First-principles data

1. orthorhombic Al₂Cu₃Sr (space group Pnma): r²SCAN unit cell volume 428.9 Å³, number of atoms in the cell 24
2. Ag3Zn3Si2 (space group Pmm2): PET-OMat-S (machine-learned potential) (remark: doubtful: it relaxed to a cell whose proportions differ from the given one's by over 8%) unit cell volume 130.6 Å³, number of atoms in the cell 8
3. B8 BeSe: SevenNet-l3i5+D3(BJ) (machine-learned potential) unit cell volume (Z = 2) 56.92 Å³
4. triclinic ScNaGeBr₃Cl₃ (space group P1): GGA-PBEsol unit cell volume (9 atoms) 246.9 Å³
5. tetragonal InAuCs₂I₆ (space group P4/mmm): r²SCAN unit cell volume (Z = 1) 419.7 Å³, volume per atom 41.97 Å³
6. triclinic ZnAu₄Hf (space group P-1): optPBE-vdW unit cell volume 109.0 Å³, number of atoms in the cell 6, volume per atom 18.16 Å³
7. orthorhombic Re₂YSiC (space group Cmcm): r²SCAN unit cell volume 310.9 Å³, number of atoms in the cell 20
8. monoclinic NbOCl₂ (space group C2/m): GGA-PBE unit cell volume 385.8 Å³, number of formula units Z 4